DFT results

Compound; Space group; Method; Result
W; -; r2SCAN meta-GGA; "unit-cell volume (2 atoms) 31.76 Å³; volume per atom 15.88 Å³"
α-Sn2Pd; -; revPBE; cell volume (48 atoms) 1101 Å³
CaCu2SiS4; I-42m; r2SCAN meta-GGA; "cell volume 313.3 Å³; number of formula units Z 2"
SnZn2GeP4; I-4, tetragonal; r2SCAN meta-GGA; "conventional cell volume 339.7 Å³; number of formula units Z 2"
NbLaS4; P2/c, monoclinic; GGA-PBEsol; "volume of the unit cell 272.6 Å³; number of formula units Z 2"
IrAgNiCo; Pmm2, orthorhombic; GGA-PBEsol; conventional cell volume (4 atoms) 52.61 Å³
InLaN; P4/nmm, tetragonal; r²SCAN+rVV10; "cell volume 153.7 Å³; number of atoms in the cell 6; volume per atom 25.61 Å³"
BiCa2I; Imma, orthorhombic; MACE-MPA-0 (machine-learned potential); unit cell volume (32 atoms) 1143 Å³